Calculated properties

Q: What does PBEsol on HSE06 bands + SOC give for TiSi$_{2}$C$_{3}$ (I$\bar{4}$m2) (biaxially strained by +2% in the (001) plane) (remark: doubtful)?
A: The 300 K electron mobility, perpendicular to the plane of strain is 17.98 cm² V⁻¹ s⁻¹, the directionally averaged hole mobility at room temperature is 243.5 cm² V⁻¹ s⁻¹, the average μ$_{h}$ in the strain plane at room temperature is 212.5 cm² V⁻¹ s⁻¹ and the hole mobility perpendicular to the strained plane at room temperature is 305.6 cm² V⁻¹ s⁻¹.